First-principles data

- hafnium(IV) sulfide (HfS2) (P63/mmc), Nb_{Hf} center: r²SCAN+rVV10 with HSE06 band edges unpaired electron count at charge +1 0.00, unpaired electron count at charge 0 1, unpaired electron count at charge -1 2
- Ga3AlO6 (R-3), O_{i} center: r²SCAN with HSE06 band edges unpaired electron count at charge +2 2, unpaired electron count at charge +1 1, unpaired electron count at charge 0 0.00, unpaired electron count at charge -2 0.00
- Li4Ta3NbO12 (R3), W_{Nb} center: r²SCAN with HSE06 band edges unpaired electron count at charge +1 0.00, unpaired electron count at charge 0 1, unpaired electron count at charge -1 2
- GaAl2P3 (Cc), P on Al's site, site 4a at 0.5 0.08 0.5: r²SCAN with HSE06 band edges unpaired electron count at charge +2 0.00, unpaired electron count at charge +1 1, unpaired electron count at charge 0 0.00, unpaired electron count at charge -1 1
- low-temperature germanium disulphide (Fdd2), Ga_{Ge} center, 8a site at (0, 0, 0): r²SCAN+rVV10 with HSE06 band edges (remark: further charges may be stable) unpaired electron count at charge 0 1, unpaired electron count at charge -1 0.00
- LiInMo3O8 (P3m1), Mg on In's site: r²SCAN with HSE06 band edges (remark: further charges may be stable) unpaired electron count at charge 0 1, unpaired electron count at charge -1 0.00
- 3R-tungsten(IV) selenide (R3m), W_{i} center: r²SCAN+rVV10 with HSE06 band edges (remark: further charges may be stable) unpaired electron count at charge +1 1, unpaired electron count at charge 0 0.00
- β-divanadium pentoxide, C_{O} center, Wyckoff position 2e at (0.68, 0.25, 0.0): r²SCAN+rVV10 with HSE06 band edges unpaired electron count at charge +4 0.00, unpaired electron count at charge +3 1